r2SCAN predicts that LiB (space group P-42m) has a unit cell volume (18 atoms) of 172.8 Å³.
PBE+rVV10L predicts that 2H-SnS2 has a unit cell volume of 70.92 Å³ and a number of formula units Z of 1.
HSE06 predicts that Cs2K2Mg4SbP3 (space group I4mm) has a unit cell volume of 710.3 Å³, a number of formula units Z of 2 and a volume per atom of 29.59 Å³.
r2SCAN gives CrPt7 (space group I4/mmm) a unit cell volume of 241.3 Å³ and a number of atoms in the cell of 16.
HSE03 gives Mn5Mo2 (space group I4/mmm) (remark: doubtful) a unit cell volume of 236.0 Å³, a number of atoms in the cell of 14 and a volume per atom of 16.86 Å³.
HSE06 gives LuAuO2 (space group P63/mmc) a unit cell volume (8 atoms) of 126.3 Å³.
TPSS predicts that TiWAl2 (space group Pmmm) has a unit cell volume (Z = 1) of 61.89 Å³.
r2SCAN predicts that MoAl4 (space group I4/m) has a unit cell volume (10 atoms) of 150.8 Å³.
r2SCAN gives Ba2Ge3 (space group Cmcm) a unit cell volume (20 atoms) of 601.0 Å³.
PBEsol predicts that LaYCo (space group Immm) has a unit cell volume (Z = 4) of 295.3 Å³.
LDA predicts that Hf3Si3N8 (space group R3) has a unit cell volume (hexagonal axes) of 472.5 Å³ and a number of atoms in the cell of 42.
PBE predicts that Sm2MgS4 (space group Fd-3m) has a unit cell volume (Z = 8) of 1471 Å³.